TiGeO4 (P2/c) was studied in r²SCANh, where its volume equals 9.6 Å³ per atom.
Pt4NiPd3Si4 (I-42m) was studied in PET-OMat-S (machine-learned potential), where its volume equals 14.4 Å³ per atom.
cerium nickel arsenide (Ce₂Ni₁₂As₇) (P6̄) was studied in r2SCAN, where its magnetisation equals 0.073 T and its spin polarisation at Fermi level equals 15 %.
Tl₂AsF₅ (I4mm) was studied in LDA, where its mean electronic relative permittivity equals 3.306, its long-wavelength refractive index (mean over directions) equals 1.818 and its birefringence (extraordinary less ordinary index) equals 0.002.
Within r2SCAN, alpha-PbO2-type titania is found to have a Frohlich coupling (hole) of 2.4 and a Frohlich coupling (electron) of 2.5.
Rb₂FeSbF₆ (I4/mmm) was studied in HSE06, where its sizes of the largest moments within atomic spheres (Fe) equals 3.39 μB and its sizes of the largest moments within atomic spheres (Sb) equals 0.16 μB.
Within r²SCAN+SOC, NbVNi intermetallic (Imma) is found to have an orbital moments (spins along b, V) of -0.001 μB, an orbital moments (spins along b, Ni) of 0.019 μB, an orbital moments (spins along a, Nb) of 0.000 μB, an orbital moments (spins along a, V) of -0.007 μB and an orbital moments (spins along a, Ni) of 0.023 μB.
NaTiO(AsO4) (P21/c) was studied in r2SCAN, where its theoretical band gap equals 3.56 eV.
ScAgAuIn intermetallic (F4̄3m) was studied in r2SCAN, where its mean Bader basin volume (Sc) equals 11.3 Å³, its mean Bader basin volume (Ag) equals 20.7 Å³, its mean Bader basin volume (Au) equals 25.2 Å³ and its mean Bader basin volume (In) equals 19.0 Å³.
C₂₀H₁₆MnN₆O₁₀ (P1̄) was studied in r²SCAN+rVV10, where its energy above hull equals 169 meV/atom, its cohesive energy equals 5.23 eV/atom and its density equals 1.87 g/cm³.
Within r²SCAN+D3(BJ), a sheet of TiAsS4 (P2/m) (1 layer) is found to have a cleavage energy of 0.35 J/m².
beryllium indium fluoride (BeInF₅) (C2/c) was studied in r2SCAN, where its volume equals 13.5 Å³ per atom.
Within r2SCAN, W₃Mo₂Cr intermetallic (Cmmm) is found to have a field gradient Vzz (Cr) of -0.67 ×10²¹ V/m², a field gradient's asymmetry (Cr) of 0.02, a quadrupole coupling size (Cr) of 2.43 MHz and a highest NQR line (Cr) of 1.21 MHz.
C₁₀H₁₀O₂S₂ (C2/c) was studied in r²SCAN+rVV10, where its elastic constant (C44) equals 10.4 GPa, its elastic constant (C55) equals 5.3 GPa, its elastic constant (C66) equals 2.5 GPa, its elastic constant (C15) equals -9.8 GPa, its elastic constant (C25) equals 1.7 GPa and its elastic constant (C35) equals 1.0 GPa.
magnesium iron niobium oxide (Mg₃₀FeNbO₃₂) (P4/mmm) was studied in r²SCAN+U (remark: the magnetic order is undecided), where its net moment equals 0.02 μB per atom.
strontium silver oxide (SrAg₂O₄) (I4₁/a) was studied in r²SCAN+SOC (remark: The undoped crystal's own electrons and holes change the coefficient by 10 μV/K or more up to 10¹⁹ per cm³ at 900 K, and the second set's often at heavier doping and lower temperature too. Those values hang on the gap, and on giving electrons and holes the same relaxation time. r2SCAN usually makes a gap too narrow. HSE06 gives these bands a gap of 2.47 eV; The holes are so heavy that they may hop rather than move in bands, which the calculation assumes), where its undoped Seebeck coefficient (900 K) equals -289 μV/K.